r2SCAN+rVV10 gives an In substitutional on Pb (site 1 of 3) in SrPb3Ti4O12 (Amm2) (site fraction 1/6) (remark: doubtful: it relaxed to a cell whose proportions differ from the given one's by over 8%) a ΔE_sub of 1.0 eV.
r²SCAN predicts that NaScS2 (R-3m) (600 K) has a frequency at which the normalised accumulated lattice thermal conductivity reaches 50% of 109 cm⁻¹ and a frequency at which the normalised accumulated lattice thermal conductivity reaches 90% of 263 cm⁻¹.